First-principles data

Crystal, Symmetry, Method, Cell volume [Å³], Number of formula units Z
trisilver phosphate, "I-42m, No. 121", DFT (LDA), 213.9, 2